DFT results

We ran GFN1-xTB (tight binding) on Sn4Si3C [P3m1] and found that its volume of the unit cell is 186.9 Å³, its number of formula units Z is 1 and its volume per atom is 23.37 Å³.

We ran r2SCAN on InAl₃O₆ [Pna2₁, No. 33] and found that its cell volume V is 402.4 Å³ and its number of formula units Z is 4.

When Ta₄ZnPd₅ [Cmmm, No. 65] is calculated with r2SCAN+rVV10, the unit-cell volume (Z = 2) is 312.9 Å³ and the volume per atom is 15.64 Å³.

When Be₂GeSiP₄ [I-4, No. 82] is calculated with r2SCAN, the cell volume is 273.3 Å³ and the number of formula units Z is 2.

When ThTaB4 [Cmmm] is calculated with r2SCAN, the unit cell volume is 281.5 Å³ and the number of atoms in the cell is 24.

When Mg₂SeTe [R3m, No. 160] is calculated with PET-OMat-S (machine-learned potential), the volume of the unit cell (hexagonal axes) is 367.2 Å³, the number of formula units Z is 3 and the volume per atom is 30.60 Å³.

We ran HSE06 on CsRbOsO₄ [I-4, No. 82] and found that its volume of the unit cell (14 atoms) is 389.9 Å³.

We ran r2SCAN on Mn₂FeTaO₆ [Pc, No. 7] and found that its conventional cell volume is 214.2 Å³ and its number of formula units Z is 2.

When PtPd₃Ge₂ [P-6m2, No. 187] is calculated with PET-OMat-S (machine-learned potential), the volume of the unit cell is 92.84 Å³, the number of formula units Z is 1 and the volume per atom is 15.47 Å³.

We ran r2SCAN on Ba₂ZnO₂Br₂ [C2/m, No. 12] and found that its volume of the unit cell is 350.7 Å³ and its number of formula units Z is 2.

When Mo₂MnVPt₄ [Cmmm, No. 65] is calculated with PBEsol, the unit-cell volume is 228.7 Å³, the number of atoms in the cell is 16 and the volume per atom is 14.29 Å³.

We ran r2SCAN+rVV10 on MgHgSn₂P₄ [I-4, No. 82] and found that its volume of the unit cell (16 atoms) is 399.0 Å³ and its volume per atom is 24.94 Å³.

We ran r2SCAN on Ti₆Ga₂C [P4/mmm, No. 123] and found that its cell volume V is 136.4 Å³ and its number of formula units Z is 1.

When Sr₃GeO₅ [P-43m, No. 215] is calculated with HSE06, the cell volume is 149.0 Å³, the number of formula units Z is 1 and the volume per atom is 16.56 Å³.

We ran HSE06 on SrSnF₆ [P312, No. 149] and found that its unit cell volume is 141.5 Å³, its number of formula units Z is 1 and its volume per atom is 17.69 Å³.

When Cu2ZnSiSe2Te2 [Fmm2] is calculated with r2SCAN, the unit cell volume (32 atoms) is 762.0 Å³.

When K₅ZnP₂ [R-3m, No. 166] is calculated with r2SCAN, the conventional cell volume (hexagonal axes) is 755.3 Å³ and the number of atoms in the cell is 24.

When KBO₂ [R-3c, No. 167] is calculated with r2SCAN, the volume of the conventional unit cell (hexagonal axes) is 1018 Å³ and the number of atoms in the cell is 72.

When Os₃Pd₄ [C2/m, No. 12] is calculated with BEEF-vdW, the volume of the unit cell is 210.0 Å³, the number of formula units Z is 2 and the volume per atom is 15.00 Å³.

When CaZn [Pm-3m, No. 221] is calculated with HSE12s, the unit cell volume is 51.87 Å³ and the number of atoms in the cell is 2.

We ran r2SCAN on FrMnBr₂Cl [Cmcm, No. 63] (remark: not the ground state) and found that its unit cell volume (Z = 4) is 660.3 Å³.

We ran PBEsol on Sc₂Ni₃MnGe₄ [P-4m2, No. 115] and found that its volume of the unit cell is 147.1 Å³ and its number of atoms in the cell is 10.

When Nb₈Ni₃Ru [C2/m, No. 12] is calculated with r2SCAN, the cell volume (Z = 2) is 378.1 Å³ and the volume per atom is 15.75 Å³.

When LiGaTeS [Pna2₁, No. 33] is calculated with r2SCAN, the cell volume V (Z = 4) is 393.4 Å³.